First-principles data

At the r2SCAN+rVV10 level, β-Ta2N(10-10) on monoclinic HfZrO4(001) [ferroelectric hafnia (100)] shows a shortest nearest-neighbor distance across the interface of 2.07 Å and an interface dipole barrier of -0.157 eV.
According to r2SCAN+rVV10, rhombohedral NdAlO3(01-12) on orthorhombic Rh2O3(100) has a shortest nearest-neighbor distance across the interface of 1.97 Å.
At the r2SCAN+rVV10 level, antifluorite Ir2P(111) on trigonal ZrSe2(0001) shows a shortest nearest-neighbor distance across the interface of 2.47 Å and an interface dipole barrier of -0.28 eV.
At the r2SCAN+rVV10 level, CrB-type NiB(110) on tetragonal Zr3GeO8(103) shows a shortest nearest-neighbor distance across the interface of 1.36 Å and an interface dipole barrier of -0.227 eV.
At the r2SCAN+rVV10 level, hexagonal BeO(0001)A on hexagonal MoS2(0001) shows a shortest nearest-neighbor distance across the interface of 2.97 Å and an interface dipole barrier of 0.0731 eV.
According to r2SCAN+rVV10, orthorhombic PtSi(100) on hexagonal GaN(10-10) has a shortest nearest-neighbor distance across the interface of 1.74 Å and an interface dipole barrier of 0.45 eV.
At the r2SCAN+rVV10 level, C2/c Cu6Sn5(001) on Cmce P(010) shows a shortest nearest-neighbor distance across the interface of 2.21 Å and an interface dipole barrier of -0.12 eV.
According to r2SCAN+rVV10, hexagonal Ho(10-10) on monoclinic Al2O3(100) has a shortest nearest-neighbor distance across the interface of 2.26 Å and an interface dipole barrier of 0.38 eV.